First-principles data

We ran r2SCAN+SOC on Sn4RhLa2(110) surface (Amm2) (8.1-Å-thick slab) and found that its density of states within about 0.2 eV of the Fermi level is 0.631 states/eV per atom.
We ran HSEsol on Zn3AuSc4 (P4/mmm) and found that its density of states within about 0.2 eV of the Fermi level is 0.363 states/eV per atom.